| formula | space group | system | functional | remark | resistivity at 300 K [μΩ cm] | expt. |
|---|---|---|---|---|---|---|
| Rb2Cd2SnSb | P4mm | - | DFT (r2SCAN) | - | 38 | - |
| face-centered cubic Pt | - | pressurized to 5 GPa | DFT (PBEsol) | - | 7 | Pt (Fm-3m) at ambient pressure: resistivity = 10.7 μΩ cm (printed as conductivity) |
| Ni2SrP2 | I4/mmm, no. 139 | - | DFT (PBEsol) | - | 33 | - |
| L12 Al3Zr | Pm-3m, no. 221 | - | DFT (r2SCAN) | - | 10 | Al3Zr (I4/mmm): resistivity = 17 μΩ cm (293 K) |
| O1-TiLiS2 | - | biaxial ε_∥ = +1.6%, (11-20) plane | DFT (PBEsol) | - | 86 | - |
| rock-salt SnAs | - | +1% [001] uniaxial strain | DFT (PBEsol) | - | 8 | unstrained SnAs (Fm-3m): resistivity = 50 μΩ cm (298 K) |
| Rh2Ca2NaH9 | P-3m1, no. 164 | - | DFT (r2SCAN) | - | 36 | - |
| Pd2LuLi | P4/mmm, no. 123 | - | DFT (r2SCAN) | - | 11 | - |
| CuAlIrRu | P3m1, no. 156 | - | DFT (PBEsol) | - | 23 | - |
| Pd2In3 | P-3m1 | - | DFT (PBEsol) | - | 9 | - |
| NbTi2CN2 | P3m1, no. 156 | - | DFT (r2SCAN) | - | 32 | - |
| Zr2HfCN2 | P-3m1, no. 164 | same cell size and shape as HfNb2CN2 | DFT (PBEsol) | - | 10 | - |
| L12 Ir3U | - | - | DFT (r2SCAN) | - | 30 | resistivity = 34 μΩ cm (AuCu3 type, polycrystal, 300 K, residual resistivity subtracted) |
| B2 AlIr | Pm-3m, no. 221 | - | DFT (r2SCAN) | - | 3 | - |
| D022 Al3Ta | I4/mmm, no. 139 | pressurized to 6 GPa | DFT (PBEsol) | doubtful | 20 | Al3Ta (I4/mmm) at ambient pressure: resistivity = 141.9 μΩ cm |
| Ti | Fm-3m | - | DFT (r2SCAN) | - | 40 | Ti (P63/mmc): resistivity = 42 μΩ cm (bulk) |
| Ir2La2I | P-6m2, no. 187 | - | DFT (PBEsol) | - | 131 | - |
| Sc2TiSb3 | R-3m | - | DFT (PBEsol) | - | 42 | - |
| Al2RuTc | P4/nmm, no. 129 | - | DFT (r2SCAN) | - | 24 | - |
| rock-salt GaTe | - | - | DFT (PBEsol) | - | 13 | - |
| fluorite-type NiSi2 | - | -2.25% [001] uniaxial strain | DFT (PBEsol) | - | 11 | unstrained NiSi2 (Fm-3m): resistivity = 50 μΩ cm (approximate value, silicide formed at 750 C) |
| WC-type MoC | - | pressurized to 15 GPa | DFT (PBEsol) | - | 7 | MoC (hexagonal) at ambient pressure: resistivity = 50 μΩ cm |
| IrCuAl2 | P4/mmm | - | DFT (r2SCAN) | - | 11 | - |
| Cu2Ba2I | P-6m2, no. 187 | - | DFT (PBEsol) | - | 56 | - |
| L10 CuNi | - | - | DFT (PBEsol) | - | 4 | - |
| B1 HfC | - | biaxial ε_∥ = -1%, (110) plane | DFT (PBEsol) | - | 13 | unstrained HfC (Fm-3m): resistivity = 37 μΩ cm (298 K) |
| Ti2CGe MAX phase | P63/mmc, no. 194 | biaxial ε_∥ = +2%, (0001) plane | DFT (PBEsol) | - | 18 | unstrained Ti2CGe (211 MAX phase, P63/mmc): resistivity = 30 μΩ cm (300 K) |
| half-Heusler ZnNiSb | - | - | DFT (r2SCAN) | - | 8 | - |
| PdK2C6Sb2 | P-3m1, no. 164 | - | DFT (r2SCAN) | - | 22 | - |
| AlB2-type NbB2 | - | under biaxial strain of +2% in the (11-20) plane, other dimensions fixed | DFT (PBEsol) | - | 11 | unstrained NbB2 (P6/mmm): resistivity = 32 μΩ cm (300 K) |
| hexagonal ZrP | - | - | DFT (r2SCAN) | - | 30 | - |
| WTiC | P3m1, no. 156 | - | DFT (r2SCAN) | doubtful | 77 | - |